r2SCAN shifted to the HSE06 gap run on HgKP3O9 in P2_12_12_1 finished: direct absorption onset at α = 1 μm⁻¹ = 5.38 eV, calculated excess of the optical onset over the energy gap = 0.40 eV, direct absorption onset at α = 10 μm⁻¹ = 6.02 eV, direct absorption coefficient at 589 nm = 0.00 per μm, photovoltaic efficiency limit of a 0.5 μm film from direct optical transitions = 0.0 %